{"compound": "Y4AsBi3", "space_group": "Cmmm", "method": "LAK", "remark": "doubtful: it includes the strain energy of another functional's geometry", "heat of formation [eV per atom]": -1.03}
{"compound": "SrMg2P2", "space_group": "P-3m1", "method": "r2SCAN+rVV10", "crystallographic density D_x [g/cm3]": 2.86, "signed distance to the hull of all other phases (positive above) [meV/atom]": -130, "cohesive energy E_c [eV per atom]": 3.69}